Simulation summary

ZnCaSi (space group P63/mmc) by r2SCAN => N(EF) 0.14 per eV per atom
SiC(110) (F-43m) with a hexagonal Mg(10-11) overlayer by r2SCAN+rVV10 => smallest cross-interface atomic separation 2.09 Å, dipole-induced potential shift at the interface -1.46 eV
CaZrO3 (calcium zirconium trioxide) (space group R-3c) by LAK => directionally averaged hole effective mass (harmonic mean) 0.795 m_e
MnZn4S5 (space group Cm) by r2SCAN => mean-field estimate of the ordering temperature 234 K, ΘCW -237 K